Simulation summary

r²SCAN gives Mg$_{3}$BiPAs$_{2}$ (P-6m2, #187) a conventional cell volume (Z = 1) of 206.5 Å³ and a volume per atom of 29.50 Å³.
PBEsol gives AgCuMn$_{2}$Sb$_{2}$ (P-4m2, #115) a conventional cell volume (Z = 1) of 105.5 Å³.
PBEsol gives Rb$_{2}$BaCd$_{2}$SeS$_{3}$ (Cm, #8) a conventional cell volume of 556.4 Å³ and a number of atoms in the cell of 18.
r²SCAN gives ordered Sn$_{0.125}$Ge$_{0.75}$Si$_{0.125}$ (I-42m, #121) a conventional cell volume (16 atoms) of 380.3 Å³.
r²SCAN gives Rb$_{2}$Na$_{2}$TiO$_{4}$ (I-42m, #121) a conventional cell volume of 379.6 Å³ and a number of formula units Z of 2.
PBE gives NbReB$_{4}$ (P-6m2, #187) a conventional cell volume of 113.3 Å³ and a number of formula units Z of 2.
HSE06 predicts that Hf$_{2}$Ta$_{2}$CN$_{3}$ (P4mm, #99) has a conventional cell volume of 89.32 Å³, a number of formula units Z of 1 and a volume per atom of 11.17 Å³.
Stillinger-Weber (force field) predicts that Cd$_{3}$Zn$_{3}$Se$_{2}$Te$_{4}$ (Cm, #8) has a conventional cell volume (24 atoms) of 695.2 Å³.